First-principles data

[r²SCAN] Cs12Ag2S5 (space group I4/mmm, No. 139): cell volume = 1700 Å³, number of formula units Z = 2, volume per atom = 44.73 Å³
[SevenNet-l3i5 (machine-learned potential)] Sn2FeNbO6 (space group P4/mmm, No. 123): cell volume = 130.7 Å³, number of formula units Z = 1
[GGA-PBEsol] TaNbO4 (space group Pmmm): cell volume (12 atoms) = 140.1 Å³, volume per atom = 11.67 Å³
[GGA-PBEsol] NbWGe2Si2 (space group Cm, No. 8): cell volume = 175.8 Å³, number of formula units Z = 2
[HSE] CsRb2InBrCl3 (space group Pm, No. 6): cell volume (Z = 1) = 314.0 Å³
[r²SCAN] TiTa2Mo6 (space group P-31m, No. 162): cell volume = 145.0 Å³, number of formula units Z = 1, volume per atom = 16.11 Å³
[PBE+rVV10L] rock-salt indium phosphide: cell volume = 167.4 Å³, number of atoms in the cell = 8
[r²SCAN] Li2TiN2 (space group P-3m1, No. 164): cell volume = 43.75 Å³, number of formula units Z = 1, volume per atom = 8.750 Å³
[MACE-MPA-0 (machine-learned potential)] MgHgZnS3 (space group P3m1, No. 156): cell volume = 141.0 Å³, number of atoms in the cell = 6
[GGA-PBEsol] AgZn2AlSeS3 (space group Cm): cell volume = 331.2 Å³, number of atoms in the cell = 16, volume per atom = 20.70 Å³
[r2SCAN+rVV10] KSrRhCl6 (space group P-31c, No. 163): cell volume (Z = 2) = 510.7 Å³
[r²SCAN] TaMoO (space group P63/mmc): cell volume (Z = 4) = 190.8 Å³
[r2SCAN+rVV10] GdRhBr6 (space group C2, No. 5): cell volume (Z = 2) = 477.1 Å³, volume per atom = 29.82 Å³
[PET-MAD-S 1.6+D3(BJ) (machine-learned potential)] vacancy-ordered double perovskite Rb2TeBr6 (space group Fm-3m): cell volume (36 atoms) = 1235 Å³
[rVV10] WTiMo2Te8 (space group Pmm2): cell volume = 322.8 Å³, number of atoms in the cell = 12
[PET-MAD-S 1.6+D3(BJ) (machine-learned potential)] β-cadmium indium selenide (space group I-4, No. 82): cell volume = 399.5 Å³, number of atoms in the cell = 14, volume per atom = 28.54 Å³
[rev-vdW-DF2] zirconium diselenide (space group R-3m, No. 166): cell volume (hexagonal axes, 9 atoms) = 234.1 Å³, volume per atom = 26.01 Å³
[r²SCAN] ZrRuCoGe (space group F-43m, No. 216): cell volume (16 atoms) = 235.0 Å³, volume per atom = 14.69 Å³
[GGA-PBEsol] V2SnMoO8 (space group Immm, No. 71): cell volume (Z = 2) = 258.0 Å³
[r²SCAN] Y2AuGe (space group P21/m, No. 11): cell volume (Z = 2) = 190.1 Å³
[SevenNet-l3i5 (machine-learned potential)] Si5C7 (space group Cm): cell volume (Z = 2) = 261.3 Å³
[rVV10] magnesium iodide (space group P42/nmc, No. 137): cell volume = 238.7 Å³, number of formula units Z = 2, volume per atom = 39.79 Å³
[DFT-LDA] Rb2PdF5 (space group P4/mmm): cell volume = 139.1 Å³, number of formula units Z = 1, volume per atom = 17.39 Å³
[PET-OMat-S+D3(BJ) (machine-learned potential)] HfVO4 (space group P21, No. 4): cell volume = 124.8 Å³, number of formula units Z = 2